DFT results

When Li2Mo3S4 (P1) is calculated with r2SCAN, the minimum Li–S interatomic distance is 2.38 Å and the minimum Mo–S interatomic distance is 2.47 Å.
We ran r2SCAN+rVV10 on tetragonal Li2RbPSe4 (I-42m) and found that its minimum P–Se interatomic distance is 2.21 Å, its minimum Li–Se interatomic distance is 2.67 Å and its minimum Rb–Se interatomic distance is 3.32 Å.
We ran r2SCAN+rVV10 on La3Te2S (P-3m1) and found that its minimum La–S interatomic distance is 2.96 Å and its minimum La–Te interatomic distance is 3.21 Å.
When orthorhombic ZnCaCs2As2 (Ibam) is calculated with r2SCAN+rVV10, the minimum Zn–As interatomic distance is 2.64 Å, the minimum Ca–As interatomic distance is 2.90 Å and the minimum Cs–As interatomic distance is 3.47 Å.